Mg2NiSi2 in C2/m, #12 was studied in r2SCAN meta-GGA, where its reflectivity at 450 nm equals 53 %, its reflectivity at 550 nm equals 44 %, its reflectivity at 633 nm equals 45 % and its reflectivity at 650 nm equals 46 %.
Within r2SCAN meta-GGA, the (110) surface of chalcopyrite AgGaSe2 in I-42d (ending in Se over AgGa) is found to have a calculated surface bandgap Eg of 0.84 eV.
Within r2SCAN shifted to the HSE06 gap, Ba2CdF6 in Immm is found to have a direct-transition absorption onset at α = 1 × 10⁴ cm⁻¹ of 7.17 eV, a calculated offset of the absorption onset above the band gap of 0.34 eV, a direct-transition absorption onset at α = 10 × 10⁴ cm⁻¹ of 7.65 eV, a linear absorption coefficient (direct transitions, 589 nm) of 0.00 per μm and an ideal solar cell efficiency η (thickness L = 0.5 μm, direct absorption) of 0.0 %.
Within r2SCAN+rVV10, amorphous Si-N-H-C (27 at.% N, 21 at.% H and 9 at.% C, balance Si, 2.401 g/cc) (remark: a learned potential made the glass) is found to have a high-frequency dielectric constant of 6.25 and a static dielectric constant of 9.54.
CuTa on amorphous HfO2 was studied in r2SCAN meta-GGA (remark: a learned potential made the glass; this method failed a lab check: effective work function on HfO₂), where its effective work function (EWF) equals 3.922 eV.
Mg8Sn in I4/mmm, #139 was studied in r2SCAN meta-GGA, where its first-neighbor distance r(Mg–Mg) equals 3.16 Å and its distance between the nearest magnesium and tin atoms equals 3.16 Å.
AgIn4AlTe8 in P-42m, #111 (temperature: 600 K) was studied in r2SCAN+rVV10, where its cubic-to-harmonic force ratio in percent at classical thermal displacements equals 29, its four-phonon scattering as a percentage of all scattering of heat-carrying phonons equals 30 and its 100 × κC/(κP + κC) equals 15.
Within r2SCAN+U, Ca2MnTiO6 in P21/c (at 600 K) is found to have a κL,a of 3.9 W/m·K, a κ_lat (b axis) of 3.8 W/m·K and a c-axis lattice thermal conductivity of 4.0 W/m·K.
Mg4SnSe6 in Cc, #9 was studied in r2SCAN+rVV10 shifted to the HSE06 gap, where its calculated offset of the absorption onset above the band gap equals 0.05 eV, its direct-transition absorption onset at α = 10 × 10⁴ cm⁻¹ equals 3.30 eV, its linear absorption coefficient (direct transitions, 589 nm) equals 0.00 per μm and its ideal solar cell efficiency η (thickness L = 0.5 μm, direct absorption) equals 8.0 %.
YSc in Pnma, #62 was studied in r2SCAN meta-GGA, where its average Bader volume of Y equals 27.1 Å³ and its average Bader volume of Sc equals 31.3 Å³.
Within DFT (PBEsol), Sc2RuCo in P4/mmm is found to have a lowest zone-center optical phonon frequency (negative if imaginary) of 148.4 1/cm, a basal-plane ρe-ph at 300 K of 6.324 μΩ cm, a phonon-induced electrical resistivity in the c direction at 300 K of 4.866 μΩ cm, an EPC constant λ of 0.136 and a 300 K electron mean free path of 21.16 nm.
Within r2SCAN + SOC, BaPb3Ti4O12 in Pmm2 is found to have an energy separation of the spin-split valence bands of 10 meV, a valence-band spin-splitting coefficient α of 0.30 eV Å and a CB spin splitting of 0.00 meV.
Within MACE-MPA-0 (machine-learned potential), Hf3CoNi2Si3 in P3m1 is found to have a bulk modulus B0 of 129 GPa.
Within r2SCAN meta-GGA, WPtCd in P4/nmm (-3% biaxial strain in the (001) plane) (remark: without LO-TO splitting) is found to have a highest-frequency Γ mode without LO–TO splitting of 224 1/cm.
Sr4Zr3TiO12 (1 0 0) in P21, #4 was studied in r2SCAN meta-GGA, where its surface formation energy equals 2.26 J/m².
amorphous Ge15Te50Se35 was studied in r2SCAN+rVV10 (remark: a learned potential made the glass; its conductivities tend to be high), where its amorphous limit of thermal conductivity (Cahill–Pohl) at 300 K equals 0.23 W/m·K, its high-temperature limit of the Cahill-Pohl minimum thermal conductivity equals 0.23 W/m·K, its vL equals 2.10 km s⁻¹ and its transverse acoustic velocity equals 1.12 km s⁻¹.